Simulation summary

PBEsol run on FePt2Ni in Pmmm, No. 47 finished: total spin moment per formula unit = 4.35 μB
HSE06 run on InGa3N4 in Pmn2_1, No. 31 finished: total spin moment per formula unit = 0.00 μB
revTPSS run on lead fluorobromide in Pnma, No. 62 finished: total spin moment per formula unit = 0.00 μB
r2SCAN run on Sc2Ir3Si in P6_3/mmc, No. 194 finished: total spin moment per formula unit = 0.00 μB
r2SCAN run on BaTa(PO4)2 in C2/m, No. 12 finished: total spin moment per formula unit = 0.00 μB
AM05 run on Co2PtPd3Ni6 in Pmm2 (remark: another spin order may be lower) finished: total spin moment per formula unit = 9.19 μB
r2SCAN run on Co5GaAs in P4/mmm, No. 123 (remark: another spin order may be lower) finished: total spin moment per formula unit = 5.81 μB
LDA run on MnPtNi2 in P4/mmm, No. 123 (remark: doubtful) finished: total spin moment per formula unit = 4.13 μB
r2SCAN run on CsY14Ge12Te2 in Immm, No. 71 finished: total spin moment per formula unit = 0.00 μB
r2SCAN run on Fe2Pt5 in C2/c, No. 15 finished: total spin moment per formula unit = 8.50 μB
r2SCAN+U run on Mn3Fe2V(PO4)6 in P1 finished: total spin moment per formula unit = 20.00 μB
r2SCAN+D4 run on lanthanum sulfide iodide in Pmmn, No. 59 finished: total spin moment per formula unit = 0.00 μB
r2SCAN+rVV10 run on BaMgZr2Se6 in P-31m finished: total spin moment per formula unit = 0.00 μB
HSE06 run on Ba2ErBiO6 in C2/m (remark: 4f moments left out) finished: total spin moment per formula unit = 0.00 μB
r2SCAN run on TiVC in R3m finished: total spin moment per formula unit = 0.00 μB
r2SCAN run on NbRuCoAl9 in R3, No. 146 (remark: another spin order may be lower) finished: total spin moment per formula unit = 1.89 μB
LAK run on CoPt in Pm-3m, No. 221 (remark: another spin order may be lower) finished: total spin moment per formula unit = 2.5 μB
r2SCAN+rVV10 run on Tl2ThTe3 in Fddd, No. 70 finished: total spin moment per formula unit = 0.00 μB
r2SCAN+rVV10 run on ScSbN in P4mm, No. 99 finished: total spin moment per formula unit = 0.00 μB
r2SCAN run on BaAgTeF in P4/nmm, No. 129 finished: total spin moment per formula unit = 0.00 μB
r2SCAN run on chalcopyrite ZnGeAs2 in I-42d finished: total spin moment per formula unit = 0.00 μB
r2SCAN run on ZrNi4Cd in F-43m, No. 216 finished: total spin moment per formula unit = 0.00 μB
r2SCAN run on TiCoRhCu in Pmmm, No. 47 finished: total spin moment per formula unit = 0.8 μB
PBE run on B2 CeMg in Pm-3m (remark: doubtful; other calculations of this phase find no net moment) finished: total spin moment per formula unit = 0.76 μB
r2SCAN run on K2MgZrO4 in C2/m finished: total spin moment per formula unit = 0.00 μB
LDA run on FeNiAsBr in P3m1, No. 156 (remark: another spin order may be lower) finished: total spin moment per formula unit = 1.92 μB
r2SCAN run on FePdNi in Amm2, No. 38 (remark: another spin order may be lower) finished: total spin moment per formula unit = 4.10 μB
r2SCAN+rVV10 run on Cs4MgAl6F24 in R-3m, No. 166 finished: total spin moment per formula unit = 0.00 μB
HSEsol run on ZrNbO4F in P2221 finished: total spin moment per formula unit = 0.00 μB
r2SCAN run on Li2Hg3 in I213 finished: total spin moment per formula unit = 0.00 μB
r2SCAN run on NaLiMn3As3 in R3m (remark: the magnetic order is undecided) finished: total spin moment per formula unit = 0.00 μB
r2SCAN run on RuSi2 in P4/mmm, No. 123 finished: total spin moment per formula unit = 0.00 μB